With HSE06+D3, we obtain for tetragonal GaPSe4 (P-42c) (at a pressure of 1.5 GPa) a lattice constant a of 6.022 Å, a unit cell dimension c of 8.671 Å, a ρ of 4.400 g/cm3, an avg. NN distance r_NN of 2.245 Å, a shortest Se–neighbor distance in the first coordination shell of 2.215 Å and a d_max from Se to its first coordination shell of 2.396 Å.